Simulation summary

Formula	Symmetry	System	Theory	Result
LaAuAl2Ge	I4mm	-	GGA-PBE	ρ 7.35 g/cm3; energy relative to competing phases -31 meV per atom; atomisation energy per atom 4.26 eV per atom; DOS at the Fermi level 0.44 per eV per atom
YMo4C4	I4/m	no spin	r²SCAN	ΔE_f -0.27 eV per atom
MnH2	P4_12_12	-	r²SCAN	ρ 3.19 g/cm3; energy relative to competing phases 39 meV per atom; atomisation energy per atom 2.64 eV per atom
GaMoO3	P-1	-	r²SCAN	average volume per atom 10.5 Å³/atom
PdIn2S4	I4/m	-	r2SCAN+rVV10	ρ 4.82 g/cm3; energy relative to competing phases 49 meV per atom; atomisation energy per atom 3.79 eV per atom
RhAgCu2	P4/mmm	-	r²SCAN	orientation-averaged ρλ product 8.243 10⁻¹⁶ Ω m²; in-plane ρ_0 × λ (⊥ c) 8.372 10⁻¹⁶ Ω m²; ρ_0 × λ (∥ c) 7.997 10⁻¹⁶ Ω m²; ν_H 0.379; longitudinal acoustic velocity (polycrystalline average) 4.677 km s⁻¹; polycrystalline shear wave velocity 2.067 km s⁻¹
monoclinic Ag3VO4	-	-	HSE	calculated band-gap energy 2.39 eV
ordered Ga1.5Al0.5O3	Cm	-	MACE-MPA-0 (machine-learned potential)	average volume per atom 10.7 Å³/atom